We ran r²SCAN on cubic InAu6Ca in #200 and found that its volume of the conventional unit cell is 156.5 Å³ and its number of formula units Z is 1.
When B2 VRu in Pm-3m is calculated with r²SCAN+rVV10 (remark: doubtful: a missing or small moment may come from starting with too little spin, or none), the volume of the conventional unit cell is 26.43 Å³ and the number of atoms in the cell is 2.
We ran optB88-vdW on monoclinic PtHfS2Se2 in #8 and found that its volume of the conventional unit cell is 266.3 Å³ and its number of atoms in the cell is 12.
We ran r²SCAN on MgAg2La in Fm-3m and found that its volume of the conventional unit cell is 377.0 Å³, its number of atoms in the cell is 16 and its volume per atom is 23.56 Å³.